We ran DFT-r2SCAN on tetragonal ScNbSi (space group P4/nmm, #129) and found that its formation energy relative to the convex hull is 0.0 meV atom⁻¹, its energy of cohesion is 5.74 eV atom⁻¹, its DOS at E<sub>F</sub> is 0.47 per eV per atom, its unrenormalized Sommerfeld coefficient γ<sub>0</sub> is 3.36 mJ/(mol K²) and its density ρ is 4.93 g/cm3. We ran DFT-r2SCAN on orthorhombic Ca<sub>3</sub>Cu<sub>6</sub>As<sub>5</sub> (space group Pmmn, #59) and found that its formation energy relative to the convex hull is 8 meV atom⁻¹, its energy of cohesion is 3.75 eV atom⁻¹, its DOS at E<sub>F</sub> is 0.28 per eV per atom, its unrenormalized Sommerfeld coefficient γ<sub>0</sub> is 9.4 mJ/(mol K²) and its density ρ is 5.95 g/cm3.